Computed values

With r²SCAN shifted to the HSE06 gap, we obtain for monoclinic OsTiCaO6 (C2) a zero-frequency electronic refractive index of 2.56, an optical dielectric constant of 6.54, a RI at 589 nm of 2.26, a birefringence Δn at long wavelengths of 0.550, a Δn(589 nm) of 0.703 and a photon energy at which the direct absorption coefficient reaches 1 μm⁻¹ of 1.51 eV. With r²SCAN shifted to the HSE06 gap, we obtain for orthorhombic AgTaP4O13 (P212121) a zero-frequency electronic refractive index of 1.70, an optical dielectric constant of 2.89, a RI at 589 nm of 1.73, a birefringence Δn at long wavelengths of 0.025, a Δn(589 nm) of 0.028 and an Abbe number Vd of 33. With r²SCAN shifted to the HSE06 gap, we obtain for triclinic PdCs4Ge2O7 (P-1) a zero-frequency electronic refractive index of 1.71, an optical dielectric constant of 2.92, a RI at 589 nm of 1.73, a birefringence Δn at long wavelengths of 0.097, a Δn(589 nm) of 0.110 and an Abbe number Vd of 38. Calculations on orthorhombic Li5SbS4Cl2 (Amm2) with r²SCAN shifted to the HSE06 gap yield a zero-frequency electronic refractive index of 2.04, an optical dielectric constant of 4.15, a RI at 589 nm of 2.12, a birefringence Δn at long wavelengths of 0.043, a Δn(589 nm) of 0.057 and an Abbe number Vd of 16. With r²SCAN+rVV10 shifted to the HSE06 gap, we obtain for tetragonal ordered CdGe0.5Si0.5As2 (I-4) a zero-frequency electronic refractive index of 3.42, an optical dielectric constant of 11.7, a RI at 589 nm of 4.38, a birefringence Δn at long wavelengths of 0.020, a Δn(589 nm) of 0.152 and a photon energy at which the direct absorption coefficient reaches 1 μm⁻¹ of 1.25 eV. With r²SCAN+rVV10 shifted to the HSE06 gap, we obtain for monoclinic C11H12O4 (Cc) a zero-frequency electronic refractive index of 1.72, an optical dielectric constant of 2.97, a RI at 589 nm of 1.76, a birefringence Δn at long wavelengths of 0.260, a Δn(589 nm) of 0.295 and an Abbe number Vd of 27. With r²SCAN shifted to the HSE06 gap, we obtain for BaEr2S4 (Pnma) a zero-frequency electronic refractive index of 2.33, an optical dielectric constant of 5.42, a RI at 589 nm of 2.44, a birefringence Δn at long wavelengths of 0.047, a Δn(589 nm) of 0.060 and a photon energy at which the direct absorption coefficient reaches 1 μm⁻¹ of 3.46 eV. With r²SCAN shifted to the HSE06 gap, we obtain for Ag2Pd(NO2)4 (P21/c) a zero-frequency electronic refractive index of 2.00, an optical dielectric constant of 3.98, a RI at 589 nm of 2.09, a birefringence Δn at long wavelengths of 0.193, a Δn(589 nm) of 0.232 and an Abbe number Vd of 14. With r²SCAN shifted to the HSE06 gap, we obtain for orthorhombic AgNb4O13As (Cmcm) a zero-frequency electronic refractive index of 2.06, an optical dielectric constant of 4.23, a RI at 589 nm of 2.12, a birefringence Δn at long wavelengths of 0.159, a Δn(589 nm) of 0.179 and an Abbe number Vd of 23. Calculations on triclinic C10H20N4O3 (P-1) with r²SCAN+rVV10 shifted to the HSE06 gap yield a zero-frequency electronic refractive index of 1.62, an optical dielectric constant of 2.61, a RI at 589 nm of 1.63, a birefringence Δn at long wavelengths of 0.102, a Δn(589 nm) of 0.110 and an Abbe number Vd of 53. With r²SCAN+rVV10 shifted to the HSE06 gap, we obtain for tetragonal Cs4GeSe4 (P42/nmc) a zero-frequency electronic refractive index of 2.01, an optical dielectric constant of 4.02, a RI at 589 nm of 2.10, a birefringence Δn at long wavelengths of 0.017, a Δn(589 nm) of 0.019 and an Abbe number Vd of 13. Calculations on Li3Pm2DySe6 (C2/m) with r²SCAN shifted to the HSE06 gap yield a zero-frequency electronic refractive index of 2.49, an optical dielectric constant of 6.19, a RI at 589 nm of 2.68, a birefringence Δn at long wavelengths of 0.111, a Δn(589 nm) of 0.150 and a photon energy at which the direct absorption coefficient reaches 1 μm⁻¹ of 3.27 eV.